[r2SCAN+U] MoScMgO4 in No. 74: effective mass of holes in the b direction = 1.6 m_0, hole effective mass along the a axis = 3.0 m_0, hole effective mass along c = 16 m_0
[r2SCAN+rVV10 with HSE06 band edges] hexagonal Ti (0001) on orthorhombic CsPbBr3 (010) (remark: this method failed a lab check: a barrier's change between two metals on one substrate): p-type barrier height = 0.991 eV
[r2SCAN+rVV10] C14H15N3OS in No. 4: electron effective mass mn* (density of states) = 3.2 m_0, CB effective density of states at 300 K = 1.4e+20 per cm³, energy offset of the second conduction band from the first = 0.01 eV, hole density-of-states effective mass = 22 m_0, hole effective density of states (Nv) at 300 K = 2.6e+21 per cm³, energy separation between the two highest valence bands = 0.00 eV
[DFT-r2SCAN] EuRbPO4 in No. 62: Vzz(Rb) = 2.80 ×10²¹ V/m², quadrupole asymmetry parameter for rubidium = 0.18, absolute value of the nuclear quadrupole coupling constant of rubidium = 9.05 MHz, highest pure quadrupole resonance frequency of rubidium = 4.55 MHz, Vzz(Eu) = -12.0 ×10²¹ V/m², quadrupole asymmetry parameter for europium = 0.57